Simulation summary

NiTiGeO5 [P-1] / r²SCAN+U / net moment 0.00 μB/formula unit
intermetallic MnPd3Sn [C2/c, monoclinic] / r²SCAN / net moment 0.00 μB/formula unit
calcium hafnium ruthenium boride (CaHfRu6B4) [Pmmm, orthorhombic] / r²SCAN / net moment 0.00 μB/formula unit
La4O4SeS2 [Amm2, orthorhombic] / r²SCAN+rVV10 / net moment 0.00 μB/formula unit
tantalum vanadium oxide (Ta9VO25) [I-4, tetragonal] / r²SCAN+U / net moment 0.00 μB/formula unit
(NH4)3Si4H8Cl3 [P2] / r²SCAN / net moment 0.00 μB/formula unit
CrB-type MnB / PBEsol+SOC / net moment 1.76 μB/formula unit
intermetallic ScNi5 [F-43m, cubic] / r²SCAN / net moment 2.28 μB/formula unit
intermetallic Ta3W5 [Im-3m, cubic] / r²SCAN / net moment 0.00 μB/formula unit
copper tantalum oxide (Cu2Ta4O11) [C2/c, monoclinic] / r²SCAN+U / net moment 0.00 μB/formula unit
tungsten nickel silicide (WNiSi) [Pnma, orthorhombic] / r²SCAN / net moment 0.00 μB/formula unit
Ti6OsGe [Pm-3] / r²SCAN / net moment 3.86 μB/formula unit
AcSBr [P63mc, hexagonal] / r²SCAN+rVV10 / net moment 0.00 μB/formula unit
B32 LiCd / r²SCAN / net moment 0.00 μB/formula unit
CsRbNi2F6 [Fm-3m] / HSE06 / net moment 0.00 μB/formula unit
rubidium sodium cadmium oxide (RbNaCdO2) [C2/c, monoclinic] / r²SCAN / net moment 0.00 μB/formula unit